With r2SCAN, we obtain for Zr2Co5AlB2 (P4/mbm) a volume per atom of 11.5 A^3/atom.